Simulation summary

CaPd2In [Fm-3m]; r²SCAN; unit cell volume (16 atoms) 304.3 Å³
CdMg5Te6 [No. 8]; SevenNet-l3i5+D3(BJ) (machine-learned potential); unit cell volume 798.7 Å³; number of formula units Z 2
CsAsS2 [R-3m]; vdW-DF-C09; volume of the unit cell (hexagonal axes, Z = 3) 308.2 Å³
Ir3Au [I4/mmm]; GGA-PBEsol; cell volume V (Z = 2) 117.7 Å³
Al2Te2Se [No. 36]; optB88-vdW; volume of the conventional unit cell (Z = 8) 1216 Å³
KYHf2S6 [No. 38]; MACE-MPA-0 (machine-learned potential); unit-cell volume (20 atoms) 497.9 Å³
Ti2Cu3Si [P63/mmc]; PET-OMat-S (machine-learned potential); unit-cell volume 162.1 Å³; number of formula units Z 2
SrAl2PbO6 [No. 123]; MACE-MPA-0 (machine-learned potential); cell volume V 113.4 Å³; number of formula units Z 1
La8GaSb5 [No. 82]; r2SCAN+rVV10; volume of the unit cell 898.2 Å³; number of formula units Z 2; volume per atom 32.08 Å³
Tl3Ga5O12 [P21]; r²SCAN; volume of the unit cell (40 atoms) 504.8 Å³
Ca3Al2Ge2 [No. 71]; r²SCAN; volume of the conventional unit cell (14 atoms) 347.3 Å³
RuB (ruthenium monoboride) [No. 187]; r²SCAN; cell volume 20.11 Å³; number of atoms in the cell 2